Calculated properties

According to optPBE-vdW, PdRuTi₄ [P4/mmm] has a volume of the conventional unit cell (Z = 1) of 94.51 Å³. According to GGA-PBE, PdIrSi₂ [Pmn2₁] has a volume of the conventional unit cell of 117.9 Å³, a number of formula units Z of 2 and a volume per atom of 14.74 Å³. According to PBE+D3, GaH₃ [Fd-3m] has a volume of the conventional unit cell of 797.7 Å³ and a number of atoms in the cell of 64. At the optB86b-vdW level, perovskite OsNaO₃ shows a volume of the conventional unit cell of 217.4 Å³, a number of formula units Z of 4 and a volume per atom of 10.87 Å³. According to LDA, PbIrHfLi [F-43m] has a volume of the conventional unit cell (Z = 4) of 264.5 Å³. According to rVV10, TiHfS₄ [P2/m] has a volume of the conventional unit cell of 257.6 Å³ and a number of formula units Z of 2. At the SevenNet-l3i5 (machine-learned potential) level, VWN2 [P4/mmm] shows a volume of the conventional unit cell of 38.59 Å³ and a number of atoms in the cell of 4. According to GFN1-xTB (tight binding), Al₂PAs [P-4m2] has a volume of the conventional unit cell (8 atoms) of 171.9 Å³. At the r²SCAN level, Ga₂Pt₂Ca [P4/nmm] shows a volume of the conventional unit cell (Z = 2) of 185.5 Å³. According to r²SCAN, AuAg₄O₄ [I4/m] has a volume of the conventional unit cell of 245.7 Å³ and a number of atoms in the cell of 18. At the r²SCAN level, Nb₆O₁₃ [C2/m] shows a volume of the conventional unit cell (Z = 2) of 519.1 Å³ and a volume per atom of 13.66 Å³. At the r²SCAN level, Sn₂Ba [P6₃/mmc] shows a volume of the conventional unit cell of 382.7 Å³, a number of formula units Z of 4 and a volume per atom of 31.89 Å³.